First-principles data

1. BaMn2N3 (Cmcm, #63): r2SCAN net magnetic moment 0.40 μB/formula unit
2. Ba2TiNbO6 (Fm-3m, #225): r2SCAN+U net magnetic moment 0.55 μB/formula unit
3. IrO2 (Pa-3, #205): PBE net magnetic moment 0.00 μB/formula unit
4. Ba2SrCa (P2/m, #10): r2SCAN net magnetic moment 0.00 μB/formula unit
5. CdPo (F-43m, #216): HSE06+D3 net magnetic moment 0.00 μB/formula unit
6. Ba2BeSb2 (Ibam, #72): r2SCAN+rVV10 net magnetic moment 0.00 μB/formula unit
7. Sm2AcV3O12 (I41/amd, #141): r2SCAN (remark: 4f moments left out) net magnetic moment 0.00 μB/formula unit
8. BaSrLuFeO6 (F-43m, #216): WC (remark: another spin order may be lower) net magnetic moment 3.0 μB/formula unit
9. NaLa (P-3m1, #164): r2SCAN net magnetic moment 0.00 μB/formula unit
10. LiH3F3(PF6) (R3, #146): r2SCAN net magnetic moment 0.00 μB/formula unit
11. LiSiB (Pnma, #62): HSE06 net magnetic moment 0.00 μB/formula unit
12. Ra2Pt2Ag (Immm, #71): r2SCAN+rVV10 net magnetic moment 0.00 μB/formula unit
13. HfZr5N4 (C2/m, #12): r2SCAN net magnetic moment 0.00 μB/formula unit
14. C14H28CuN2O12S2 (P-1, #2): r2SCAN+rVV10 net magnetic moment 1.00 μB/formula unit
15. Ba5Nb2O9(O2) (C2/c, #15): r2SCAN+rVV10 net magnetic moment 0.00 μB/formula unit
16. MnInF6 (R-3m, #166): HSE06 (remark: another spin order may be lower) net magnetic moment 2.00 μB/formula unit
17. Co2MnSiO6 (P21/c): r2SCAN+U (remark: the magnetic order is undecided) net magnetic moment 0.00 μB/formula unit
18. CaCd3Se4 (P-43m, #215): r2SCAN+rVV10 net magnetic moment 0.00 μB/formula unit
19. CuZnGaSe3 (Cm, #8): r2SCAN net magnetic moment 0.00 μB/formula unit
20. CsZr2F9 (P321, #150): PBE net magnetic moment 0.00 μB/formula unit
21. AgPtSe2 (P21/m, #11): r2SCAN+rVV10 net magnetic moment 0.00 μB/formula unit
22. Hf3TaFe4 (P4/mmm, #123): r2SCAN (remark: other calculations of this phase find no net moment) net magnetic moment 1.23 μB/formula unit
23. PbTeO3 (P41, #76): r2SCAN net magnetic moment 0.00 μB/formula unit
24. SnGe4Si3 (I-42m, #121): r2SCAN+rVV10 net magnetic moment 0.00 μB/formula unit
25. ScMoFe (Imma, #74): optPBE-vdW (remark: other calculations of this phase find no net moment) net magnetic moment 0.68 μB/formula unit
26. Hf2Cr3Ir (P63/mmc, #194): PBE net magnetic moment 0.00 μB/formula unit
27. CaY5 (Cm, #8): r2SCAN net magnetic moment 0.00 μB/formula unit
28. Zn2Sn2AsP3 (R3m, #160): r2SCAN net magnetic moment 0.00 μB/formula unit
29. Sc4TaRu5 (P4/mmm, #123): r2SCAN net magnetic moment 0.00 μB/formula unit
30. AgBiCu15Ga8Al7Te32 (P1, #1): HSEsol net magnetic moment 0.00 μB/formula unit
31. barite-type BaCrO4: r2SCAN+U net magnetic moment 0.00 μB/formula unit
32. RbNiCl3 (P63/mmc): r2SCAN+U net magnetic moment 0.00 μB/formula unit